At the r²SCAN+rVV10 level, Bi2AgSbO6 (P-1) shows a cell volume (Z = 4) of 577.2 Å³ and a volume per atom of 14.43 Å³.

According to r²SCANh, Ga2AgNaO4 (P-3m1) has a cell volume V of 87.92 Å³ and a number of atoms in the cell of 8.

At the r²SCAN+rVV10 level, Bi6Au2Pd (P21/c) shows a unit cell volume of 477.7 Å³, a number of atoms in the cell of 18 and a volume per atom of 26.54 Å³.

According to PBEsol, BiVO8Se2 (P21/c) has a unit cell volume of 1312 Å³ and a number of atoms in the cell of 96.

At the r2SCAN level, magnesium silicon arsenide (P21) shows a cell volume V (Z = 6) of 563.0 Å³.

According to PET-OMAD-S (machine-learned potential), 21R-SiC (R3m) has a conventional cell volume (hexagonal axes, 42 atoms) of 434.6 Å³ and a volume per atom of 10.35 Å³.

According to r2SCAN, MgNa2GeS4 (I-4) has a volume of the conventional unit cell of 380.5 Å³ and a number of atoms in the cell of 16.

At the r2SCAN level, WHfO4 (P-1) shows a unit cell volume (12 atoms) of 138.6 Å³.

According to r2SCAN, RhRu2Zr3 (P4/mmm) has a unit cell volume of 104.5 Å³ and a number of formula units Z of 1.

According to HSE06, Al4GeO8 (C2/m) has a unit cell volume of 256.4 Å³ and a number of formula units Z of 2.

At the PBEsol level, CrMgF5 (C2/c) shows a conventional cell volume (28 atoms) of 332.7 Å³.

According to optB88-vdW, ZnRu2Sc3 (P4/mmm) has a unit cell volume (6 atoms) of 102.9 Å³ and a volume per atom of 17.16 Å³.